DFT results

Compound; Space group; Case; Theory; Remark; Result
C16H15ClN2O; P-1; -; r2SCAN+rVV10; -; volume 9.7 Å³ per atom
tetragonal InRh2Gd; P4/mmm; -; r2SCAN; -; "reflectivity at 450 nm 45 %; reflectivity at 550 nm 55 %; reflectivity at 633 nm 57 %; reflectivity at 650 nm 57 %"
tetragonal CoIr3; I4/mmm; +1% [001] uniaxial strain; PBEsol+DMFT; -; "maximum dynamically screened moment of a d shell in the paramagnetic state 0.492 μB; instantaneous d-shell moment (maximum over sites) 1.565 μB; quasiparticle mass enhancement factor m*/mb 1.345"
rhombohedral PuInNa2Br6; R3; -; r2SCAN+U; -; volume 34.1 Å³ per atom
hexagonal SnZr6Mg; P-6m2; -; r2SCAN; -; volume 22.4 Å³ per atom
cubic Pd(100) on cubic MgSe2(100); -; -; r2SCAN+rVV10; this method failed a lab check: work of separation; ideal work of separation (W_sep) 2.03 J m⁻²
WCo2RuP4; P-6m2; -; r2SCAN; -; "real relative permittivity (n² − k²) at 633 nm -2.5; imaginary permittivity ε″ at 633 nm 19"
orthorhombic Ag(NH3)2F·2NH3; Pnna; -; r2SCAN+rVV10; -; ΔEf -0.50 eV/atom